Computed values

Crystal  Space group  Theory  Remark  Formation energy referenced to the P6322 phases of BaAl2O4 and BaIn2O4 [meV/atom]
BaAlInO4  P63  PBEsol+D3(BJ)  doubtful: the cell and its end members may not have kept one structure  2.965